First-principles data

Task: estimate the PBEsol+DMFT result for Ru substituting for Ir in IrPt2 (P-3m1) (1 in 9).
Answer: largest paramagnetic-state d-shell local moment at long times 0.315 μB and max. instantaneous d moment 1.624 μB

Task: estimate the DFT (r2SCAN) result for PdGaO₂ (R3̄m).
Answer: O quadrupolar coupling constant CQ (absolute value) 2.90 MHz and highest-frequency O NQR line 0.870 MHz

Task: estimate the hybrid DFT (HSE06) result for a hafnium atom occupying an indium lattice site paired with a vacancy on the indium sublattice in InGaZnO₄ (P2/m) (ordered alloy) (remark: Hf_In–v_In can rearrange into a lower defect).
Answer: defect magnetic moment μ in the q = -1 state 1 μB and defect magnetic moment μ in the q = -2 state 0 μB

Task: estimate the r²SCAN+rVV10 result for the (511) surface of In₃SbTe₃ (Cm).
Answer: surface energy γ 0.47 J/m^2